DFT results

We ran HSE06+SOC on nevskite (BiSe) [P-3m1] and found that its intrinsic S at room temperature is -25 μV K⁻¹, its intrinsic S at 600 K is -31 μV K⁻¹ and its intrinsic S at 900 K is -45 μV K⁻¹.